Calculations on Au₃Ga (Pnma) with DFT (PBEsol) yield a V/N of 18 Å3/atom.
With DFT (r2SCAN), we obtain for Cu₂In (Fd-3m) a L* of 87, an a* of 1, a color parameter b* of -1 and a C* (CIELAB color) of 1.
Calculations on Y₂RuO₆ (P2₁/c) with DFT (r2SCAN) yield an electron DOS effective mass of 1.7 m_e, an effective density of states for electrons at T = 300 K of 5.4e+19 cm^-3, a separation between the lowest conduction band and the next one of the same spin of 0.56 eV, a mh* of 8.8 m_e, a valence-band density-of-states effective mass of 13 m_e and an effective valence band density of states (300 K) of 1.1e+21 cm^-3.
Calculations on BaCa₂Y₆O₁₂ (11-21) (P-6) with DFT (r2SCAN) yield a specific surface energy of 1.3 J/m².